DFT results

When h-BN strained by (−1, −1)% with C replacing B at (-1,0) and (1,1) and N at (0,0) and (1,0), O replacing N at (0,-1) and Be replacing B at (0,-1) is calculated with ΔSCF with r2SCAN, the triplet level above the ground state is 2.02 eV.